Calculated properties

AlB2N3 (space group P-6m2) was studied in PBE+D3(BJ), where its unit cell volume (12 atoms) equals 128.3 Å³ and its volume per atom equals 10.69 Å³.